* Pa2SeCl8 (C2/m): r²SCAN+rVV10 VB1–VB2 splitting 0.19 eV
* Sr2GeI6 (R-3m): r²SCAN+rVV10 shifted to the HSE06 gap ordinary-ray index of refraction at a wavelength of 589 nm 2.35, refractive index n in the crystallographic c direction at λ = 589 nm 2.21
* LaCuTeS (P2$_{1}$/c), H$_{\mathrm{i}}$: HSE (remark: further charges may be stable) (1-/1+) transition level above the valence band 0.54 eV, (1-/1+) transition level below the conduction band 0.53 eV
* TiNiPdPt (I-4m2): r²SCAN avg. Im ε$_{inter}$ for λ from 800 to 2500 nm 26
* Rb$_{3}$BaZn$_{2}$F$_{9}$ (P-3m1): r²SCAN Rb 4p orbital occupancy per atom 6.0, centre of gravity of the occupied Rb 4p states with respect to the top of the valence band -8.15 eV, Ba 5p orbital occupancy per atom 5.9, centre of gravity of the occupied Ba 5p states with respect to the top of the valence band -9.72 eV, Zn 3d orbital occupancy per atom 10, centre of gravity of the occupied Zn 3d states with respect to the top of the valence band -3.00 eV
* La$_{3}$Cu$_{4}$Zn$_{2}$ (C2/m): r²SCAN La 5d orbital occupancy per atom 2.5, lanthanum 5d band centre (filled states only, Fermi level at zero) -2.13 eV, La 4f orbital occupancy per atom 0.2, lanthanum 4f band centre (filled states only, Fermi level at zero) -1.58 eV, Cu 3d orbital occupancy per atom 9.7, copper 3d band centre (filled states only, Fermi level at zero) -3.19 eV
* LiAgWO$_{4}$ (I-4): GGA-PBEsol calculated smallest direct gap 3.136 eV
* CdTe, Ag$_{\mathrm{Cd}}$-P$_{\mathrm{Te}}$ complex: HSE (remark: the host may rearrange around Ag_Cd–P_Te(0); the host may rearrange around P_Te(+1)) binding energy of the complex for Ag$_{\mathrm{Cd}}$′ + P$_{\mathrm{Te}}^{•}$ -> (Ag$_{\mathrm{Cd}}$–P$_{\mathrm{Te}}$)$^{×}$ (positive = bound) 0.57 eV
* ZrGe (Pnma): r²SCAN near-Fermi-level density of states (DOS, window half-width ≈ 0.2 eV) 0.229 states/eV per atom
* YTiGa (P4/nmm): r²SCAN μ_0M_s 0.38 T, spin polarization of the density of states at the Fermi level 52 %
* Pca21 Bi2MoO6(100) on I-42m Ag2ZnSnS4(001): r²SCAN+rVV10 W$_{sep}$ 0.45 J m-2, shortest nearest-neighbour distance across the interface 2.19 Å, interface dipole potential step ΔV -0.19 eV
* Rb$_{2}$ZnNp$_{3}$O$_{12}$ (C2/m): r²SCAN+U energy above hull (E$_{hull}$) 62 meV atom⁻¹, D$_{calc}$ 6.07 g/cm³